DFT results

Ag₂HgSe₃SnTe (Cm); r2SCAN; volume of the unit cell 472.3 Å³; number of formula units Z 2
NdSn4Sb4 (P-3m1); PBEsol; volume of the unit cell 267.2 Å³; number of atoms in the cell 9
simple cubic barium bismuthate; LAK; volume of the unit cell (5 atoms) 85.85 Å³; volume per atom 17.17 Å³
2H-niobium disulfide; r²SCAN+rVV10; volume of the unit cell (6 atoms) 117.3 Å³